Calculated properties

crystal; space group; system; functional; remark; me* [m_e]
brenkite (CCa2F2O3); -; -; DFT-r2SCAN; -; 4.10
BaCo5La4O15; P-1, no. 2; -; r²SCAN+U; -; 2.50
Br6CuIrK; C2, no. 5; -; r²SCAN+rVV10; -; 7.40
F7K3Mg2; I4/mmm, no. 139; (001) in-plane biaxial strain of -3%, no out-of-plane cell relaxation; DFT-r2SCAN; -; 0.62
Br6CaMgRb2; Fm-3m, no. 225; -; r²SCAN+rVV10; -; 0.33
BClCrF4; C2/m, no. 12; -; r²SCAN+U+rVV10; -; 20.00
Be2Cd2SeTe3; Fmm2, no. 42; -; MVS; doubtful; 0.30
AlGaSSe; P3m1, no. 156; -; PBEsol+D3(BJ); -; 0.44
AmCl6Na2; P4_2/mnm, no. 136; -; r²SCAN+rVV10; -; 41.00
Ga2AlRhO6; P21/m; carriers: electrons; HSE06 with spin-orbit coupling where it matters, over all directions; -; 1.02
Hf2PtS2Se4; P3m1; -; DFT-HSE06; -; 0.55
CdPb5Se6; C2/m, no. 12; -; DFT-r2SCAN; doubtful; 0.20
GeIO6Tl; P312, no. 149; -; DFT-r2SCAN; -; 0.48
LiTe2Y; P-3m1, no. 164; -; DFT-r2SCAN; -; 0.50
C6H4BBrO2; C2/c, no. 15; ε_biax = -0.75% in the (001) plane; r²SCAN+D3(BJ); -; 1.55
I4SeTl6; P4/mnc, no. 128; -; r²SCAN+rVV10; -; 0.24